| Compound | Space group | Theory | Result |
|---|---|---|---|
| Cl6Cs2Mo | I4/mmm | r2SCAN+U+rVV10 | cell volume V 531.0 Å³; number of formula units Z 2; volume per atom 29.50 Å³ |
| Rh3Ru | Pm-3m | optB86b-vdW | cell volume V (Z = 1) 54.72 Å³; volume per atom 13.68 Å³ |
| Ac8As8O25 | Pm | DFT-r2SCAN | cell volume V 623.6 Å³; number of formula units Z 1; volume per atom 15.21 Å³ |
| ordered InAs0.25P0.75 | P-43m | DFT (LDA) | cell volume V (8 atoms) 204.4 Å³ |
| Zr2NiAu | P4mm | DFT-PBEsol | cell volume V (Z = 1) 70.73 Å³ |
| As2HfPtSr | I-4m2 | DFT-PBEsol | cell volume V 219.6 Å³; number of formula units Z 2 |
| HfNbS2Te2 | Cm | r2SCAN+D3(BJ) | cell volume V 298.2 Å³; number of atoms in the cell 12; volume per atom 24.85 Å³ |
| Sr2SnPbO6 | Cm | r2SCAN+rVV10 | cell volume V (Z = 2) 309.9 Å³ |
| Cu2F6Fe | Pnnn | r2SCAN+U | cell volume V 452.9 Å³; number of formula units Z 4 |
| Hf2NbSn | P4/mmm | DFT-PBEsol | cell volume V (Z = 1) 80.58 Å³; volume per atom 20.14 Å³ |
| SrSi2 | P-3m1 | r2SCAN+rVV10 | cell volume V (3 atoms) 69.72 Å³ |
| As3Ga4N | Amm2 | mBEEF | cell volume V 317.5 Å³; number of atoms in the cell 16 |
| Au5CaLu4 | Cmcm | DFT-r2SCAN | cell volume V (Z = 4) 910.0 Å³; volume per atom 22.75 Å³ |
| Li3Na | Fm-3m | DFT-PBE | cell volume V 390.8 Å³; number of formula units Z 4; volume per atom 24.42 Å³ |
| Ag2RuBr6 | R-3 | r2SCAN+rVV10 | cell volume V (hexagonal axes, 27 atoms) 701.5 Å³; volume per atom 25.98 Å³ |
| 1T-CrTe2 | P-3m1 | DFT-r2SCAN | cell volume V (3 atoms) 80.58 Å³ |